First-principles data

monoclinic Li5AlSi2O8 (space group C2, #5) was studied in r2SCAN shifted to the HSE06 gap, where its static refractive index n(0) equals 1.57, its clamped-ion dielectric permittivity ε(∞) equals 2.46, its refractive index n (λ = 589 nm) equals 1.58, its birefringence in the long-wavelength limit equals 0.011, its double refraction for 589 nm light equals 0.012 and its Abbe's number equals 73.
Within r2SCAN+U shifted to the HSE06 gap, trigonal La3CuCo2O9 (space group P-3c1, #165) is found to have a static refractive index n(0) of 3.43, a clamped-ion dielectric permittivity ε(∞) of 11.7, a refractive index n (λ = 589 nm) of 2.72, a birefringence in the long-wavelength limit of 0.202, a double refraction for 589 nm light of 1.216 and a threshold energy for direct absorption of 1 per micrometer of 1.41 eV.
NaAgTcF6 (space group P-31c) was studied in r2SCAN shifted to the HSE06 gap, where its static refractive index n(0) equals 1.59, its clamped-ion dielectric permittivity ε(∞) equals 2.54, its refractive index n (λ = 589 nm) equals 1.62, its birefringence in the long-wavelength limit equals 0.018, its double refraction for 589 nm light equals 0.019 and its Abbe's number equals 31.
Within r2SCAN+rVV10 shifted to the HSE06 gap, monoclinic C10H10Cl2CuN2 (space group P21/c, #14) is found to have a static refractive index n(0) of 1.76, a clamped-ion dielectric permittivity ε(∞) of 3.09, a refractive index n (λ = 589 nm) of 1.79, a birefringence in the long-wavelength limit of 0.227, a double refraction for 589 nm light of 0.241 and an Abbe's number of 30.
orthorhombic BaLaFeO4 (space group Pnma, #62) was studied in r2SCAN+U shifted to the HSE06 gap, where its static refractive index n(0) equals 2.08, its clamped-ion dielectric permittivity ε(∞) equals 4.33, its refractive index n (λ = 589 nm) equals 2.14, its birefringence in the long-wavelength limit equals 0.026, its double refraction for 589 nm light equals 0.034 and its Abbe's number equals 23.
monoclinic C16H12I2N4 (space group P21/c, #14) was studied in r2SCAN+rVV10 shifted to the HSE06 gap, where its static refractive index n(0) equals 1.95, its clamped-ion dielectric permittivity ε(∞) equals 3.80, its refractive index n (λ = 589 nm) equals 2.15, its birefringence in the long-wavelength limit equals 0.584, its double refraction for 589 nm light equals 0.762 and its threshold energy for direct absorption of 1 per micrometer equals 2.23 eV.
orthorhombic KYb2F7 (space group Cmmm, #65) was studied in r2SCAN shifted to the HSE06 gap, where its static refractive index n(0) equals 1.39, its clamped-ion dielectric permittivity ε(∞) equals 1.94, its refractive index n (λ = 589 nm) equals 1.40, its birefringence in the long-wavelength limit equals 0.001, its double refraction for 589 nm light equals 0.001 and its Abbe's number equals 150.
Rb4Pa3US12 (space group Im-3m) was studied in r2SCAN+rVV10 shifted to the HSE06 gap, where its static refractive index n(0) equals 2.65, its clamped-ion dielectric permittivity ε(∞) equals 7.01, its refractive index n (λ = 589 nm) equals 3.27, its threshold energy for direct absorption of 1 per micrometer equals 1.81 eV, its calculated excess of the optical onset over the energy gap equals 0.01 eV and its threshold energy for direct absorption of 10 per micrometer equals 1.90 eV.
Within r2SCAN shifted to the HSE06 gap, SrIrF6 (space group C2/m) is found to have a static refractive index n(0) of 1.67, a clamped-ion dielectric permittivity ε(∞) of 2.80, a refractive index n (λ = 589 nm) of 1.76, a birefringence in the long-wavelength limit of 0.091, a double refraction for 589 nm light of 0.111 and a threshold energy for direct absorption of 1 per micrometer of 2.26 eV.
rhombohedral Na2SrBe2F8 (space group R-3m, #166) was studied in r2SCAN shifted to the HSE06 gap, where its static refractive index n(0) equals 1.39, its clamped-ion dielectric permittivity ε(∞) equals 1.95, its refractive index n (λ = 589 nm) equals 1.40, its birefringence in the long-wavelength limit equals 0.006, its double refraction for 589 nm light equals 0.007 and its Abbe's number equals 130.
Within r2SCAN+rVV10 shifted to the HSE06 gap, orthorhombic SrEr2Se4 (space group Pnma, #62) is found to have a static refractive index n(0) of 2.49, a clamped-ion dielectric permittivity ε(∞) of 6.22, a refractive index n (λ = 589 nm) of 2.67, a birefringence in the long-wavelength limit of 0.053, a double refraction for 589 nm light of 0.074 and a threshold energy for direct absorption of 1 per micrometer of 2.96 eV.
trigonal Pb2SICl (space group P3m1, #156) was studied in r2SCAN shifted to the HSE06 gap + spin-orbit coupling, where its static refractive index n(0) equals 2.63, its clamped-ion dielectric permittivity ε(∞) equals 6.91, its refractive index n (λ = 589 nm) equals 3.00, its birefringence in the long-wavelength limit equals 0.030, its double refraction for 589 nm light equals 0.055 and its threshold energy for direct absorption of 1 per micrometer equals 2.28 eV.
Within r2SCAN+rVV10 shifted to the HSE06 gap, monoclinic Li3ErY2Te6 (space group C2/m, #12) is found to have a static refractive index n(0) of 2.75, a clamped-ion dielectric permittivity ε(∞) of 7.54, a refractive index n (λ = 589 nm) of 3.11, a birefringence in the long-wavelength limit of 0.122, a double refraction for 589 nm light of 0.239 and a threshold energy for direct absorption of 1 per micrometer of 2.82 eV.
orthorhombic manganese orthogermanate (space group Pnma, #62) was studied in r2SCAN+U shifted to the HSE06 gap, where its static refractive index n(0) equals 1.87, its clamped-ion dielectric permittivity ε(∞) equals 3.48, its refractive index n (λ = 589 nm) equals 1.90, its birefringence in the long-wavelength limit equals 0.066, its double refraction for 589 nm light equals 0.070 and its Abbe's number equals 30. As measured, Mn2GeO4 (high-pressure form, orthorhombic, Pbam) has a refractive index of 2.04 (mean index).
Within r2SCAN+rVV10 shifted to the HSE06 gap, Hg3SnO2F6 (space group P-3m1) is found to have a static refractive index n(0) of 1.71, a clamped-ion dielectric permittivity ε(∞) of 2.93, a refractive index n (λ = 589 nm) of 1.74, a birefringence in the long-wavelength limit of 0.153, a double refraction for 589 nm light of 0.171 and an Abbe's number of 28.
hexagonal W3Se2S4 (space group P-6m2, #187) was studied in r2SCAN+rVV10 shifted to the HSE06 gap, where its static refractive index n(0) equals 3.32, its clamped-ion dielectric permittivity ε(∞) equals 11.0, its refractive index n (λ = 589 nm) equals 4.23, its birefringence in the long-wavelength limit equals 0.711, its double refraction for 589 nm light equals 1.688 and its threshold energy for direct absorption of 1 per micrometer equals 2.07 eV.
Within r2SCAN+rVV10 shifted to the HSE06 gap, orthorhombic La3GaSe6 (space group Cmc21, #36) is found to have a static refractive index n(0) of 2.56, a clamped-ion dielectric permittivity ε(∞) of 6.57, a refractive index n (λ = 589 nm) of 2.77, a birefringence in the long-wavelength limit of 0.061, a double refraction for 589 nm light of 0.078 and a threshold energy for direct absorption of 1 per micrometer of 2.72 eV.
Within r2SCAN shifted to the HSE06 gap, tetragonal CaSnSi4O10 (space group P4/ncc, #130) is found to have a static refractive index n(0) of 1.69, a clamped-ion dielectric permittivity ε(∞) of 2.86, a refractive index n (λ = 589 nm) of 1.72, a birefringence in the long-wavelength limit of 0.022, a double refraction for 589 nm light of 0.022 and an Abbe's number of 37.
rhombohedral PbTa3(PO4)6 (space group R3, #146) was studied in r2SCAN shifted to the HSE06 gap, where its static refractive index n(0) equals 1.79, its clamped-ion dielectric permittivity ε(∞) equals 3.19, its refractive index n (λ = 589 nm) equals 1.84, its birefringence in the long-wavelength limit equals 0.005, its double refraction for 589 nm light equals 0.004 and its threshold energy for direct absorption of 1 per micrometer equals 3.29 eV.
Within r2SCAN+rVV10 shifted to the HSE06 gap, triclinic C16H16O4S (space group P-1, #2) is found to have a static refractive index n(0) of 1.96, a clamped-ion dielectric permittivity ε(∞) of 3.84, a refractive index n (λ = 589 nm) of 2.15, a birefringence in the long-wavelength limit of 0.731, a double refraction for 589 nm light of 1.048 and an Abbe's number of 4.7.
orthorhombic Rb7NbAs4 (space group Pmn21, #31) was studied in r2SCAN+rVV10 shifted to the HSE06 gap, where its static refractive index n(0) equals 2.50, its clamped-ion dielectric permittivity ε(∞) equals 6.24, its refractive index n (λ = 589 nm) equals 3.26, its birefringence in the long-wavelength limit equals 0.049, its double refraction for 589 nm light equals 0.693 and its threshold energy for direct absorption of 1 per micrometer equals 1.80 eV.
Within r2SCAN shifted to the HSE06 gap, Ba5Hf2N6 (space group P-1) is found to have a static refractive index n(0) of 2.45, a clamped-ion dielectric permittivity ε(∞) of 5.98, a refractive index n (λ = 589 nm) of 2.64, a birefringence in the long-wavelength limit of 0.079, a double refraction for 589 nm light of 0.109 and a threshold energy for direct absorption of 1 per micrometer of 2.67 eV.
triclinic NaZnHP2O7 (space group P-1, #2) was studied in r2SCAN shifted to the HSE06 gap, where its static refractive index n(0) equals 1.61, its clamped-ion dielectric permittivity ε(∞) equals 2.60, its refractive index n (λ = 589 nm) equals 1.62, its birefringence in the long-wavelength limit equals 0.043, its double refraction for 589 nm light equals 0.044 and its Abbe's number equals 81.
Within r2SCAN+rVV10 shifted to the HSE06 gap, trigonal Cs2KCl3 (space group P-3m1, #164) is found to have a static refractive index n(0) of 1.57, a clamped-ion dielectric permittivity ε(∞) of 2.48, a refractive index n (λ = 589 nm) of 1.59, a birefringence in the long-wavelength limit of 0.003, a double refraction for 589 nm light of 0.003 and an Abbe's number of 49.